DFT results

compound  symmetry  case  method  calculated G0W0 bandgap mismatch relative to a target of 0.95 eV [eV]
Y<sub>2</sub>CBr<sub>2</sub>  R-3m  start: r²SCAN  derived from G₀W₀@r2SCAN  0.87
GaAlSb2  P3m1  start: r²SCAN  derived from G₀W₀@r2SCAN  0.06